In3Ga5Sb8 (I-4m2) by LDA → unit cell volume 960.9 Å³, number of formula units Z 2
SrNbB4 (Cmmm) by PBEsol → unit cell volume 131.4 Å³, number of atoms in the cell 12
WMo3N4 (P3m1) by r2SCAN → unit cell volume 93.69 Å³, number of atoms in the cell 8
Re3Co (P6_3/mmc) by r2SCAN → unit cell volume 108.3 Å³, number of formula units Z 2
CdHgSb2As2 (Pm) by PET-OMat-S (machine-learned potential) (remark: doubtful: it relaxed to a cell whose proportions differ from the given one's by over 8%) → unit cell volume (6 atoms) 173.8 Å³
BaMg2Cu2 (I4/mmm) by r2SCAN → unit cell volume 236.0 Å³, number of formula units Z 2, volume per atom 23.60 Å³
CoSi2 (I4/mcm) by HSE12 → unit cell volume 138.9 Å³, number of atoms in the cell 12, volume per atom 11.58 Å³
NbMo (R-3m) by PBE → unit cell volume (hexagonal axes) 104.8 Å³, number of formula units Z 3
PbZrS3 (Pm-3m) by MACE-MPA-0 (machine-learned potential) → unit cell volume 124.8 Å³, number of formula units Z 1
AgHgPSe4 (Pc) by PBEsol → unit cell volume 336.8 Å³, number of atoms in the cell 14, volume per atom 24.06 Å³
CaPb3Ag4Bi4 (Cm) by MACE-MPA-0 (machine-learned potential) → unit cell volume (24 atoms) 687.9 Å³
BaPbZrSnO6 (Pmm2) by PBE → unit cell volume 148.6 Å³, number of formula units Z 1
LaSeBr (Pbca) by r2SCAN+rVV10 → unit cell volume 754.1 Å³, number of formula units Z 8, volume per atom 31.42 Å³
SrPtO3 (P6_3mc) by PBEsol+U → unit cell volume 143.4 Å³, number of atoms in the cell 10
Li2MgSnS4 (Pna2_1) by r2SCAN → unit cell volume (Z = 4) 714.6 Å³
CaV2Se4 (C2/m) by r2SCAN → unit cell volume 319.0 Å³, number of formula units Z 2
BaMg2Hg2 (I4/mmm) by PBEsol → unit cell volume (Z = 2) 274.3 Å³, volume per atom 27.43 Å³
LiScO2 (I4_1/amd) by r2SCAN → unit cell volume (16 atoms) 162.1 Å³
FeRuGa (P21/m) by PBEsol → unit cell volume 75.69 Å³, number of atoms in the cell 6
brookite TiO2 (Pbca) by GFN1-xTB (tight binding) → unit cell volume 230.6 Å³, number of formula units Z 8
Cu2V2O7 (C2) by r2SCAN+U+rVV10 → unit cell volume (Z = 4) 561.9 Å³
WS2 (P63/mmc) by PET-OMat-S+D3(BJ) (machine-learned potential) → unit cell volume 105.8 Å³, number of formula units Z 2, volume per atom 17.63 Å³
MoP (P-6m2) by PBE → unit cell volume (2 atoms) 29.01 Å³
NaLi2Bi (P63/mmc) by PBE → unit cell volume (Z = 2) 200.7 Å³, volume per atom 25.09 Å³
L12 Ni3Fe by PET-OMat-S (machine-learned potential) → unit cell volume 44.03 Å³, number of atoms in the cell 4
rock-salt LiF by PBE → unit cell volume (Z = 4) 67.19 Å³
InSbSe2 (C2/m) by PET-MAD-S 1.6 (machine-learned potential) → unit cell volume 487.3 Å³, number of formula units Z 4
MnFeO3 (R3) by r2SCAN+U → unit cell volume (hexagonal axes) 303.3 Å³, number of formula units Z 6
Mo2WZrS6Te2 (Cm) by r2SCAN+D3(BJ) → unit cell volume (Z = 2) 500.2 Å³
gamma-InSe (R3m) by rev-vdW-DF2 → unit cell volume (hexagonal axes, 12 atoms) 358.6 Å³, volume per atom 29.88 Å³
SnGe3C6 (I-4m2) by GFN1-xTB (tight binding) → unit cell volume 225.0 Å³, number of formula units Z 2
half-Heusler ScPtSb (F-43m) by r2SCAN → unit cell volume (12 atoms) 256.8 Å³, volume per atom 21.40 Å³